DFT results

At the r2SCAN level, Zn4Ir2La (P42/mnm) shows a La-5d N(E_F) per eV per La atom of 0.42, a La-4f N(E_F) per eV per La atom of 0.059, an Ir-5d N(E_F) per eV per Ir atom of 0.35 and a Zn-3d N(E_F) per eV per Zn atom of 0.011.
At the r2SCAN level, Cu2Pt7La3 (R-3m) shows an imaginary part of the interband dielectric function at 3 eV of 15 and an imaginary part of the interband dielectric function at 5 eV of 7.2.